Calculated properties

Formula; Space group; Method; Interband ε2 (3 eV); Interband ε2 (5 eV)
ordered Hf0.5Ti0.5Ag2; No. 123; DFT (r2SCAN); 11; 9.2